Calculated properties

[DFT-r2SCAN] CaMnZnF₆ [P312]: volume of the unit cell = 121.3 Å³, number of formula units Z = 1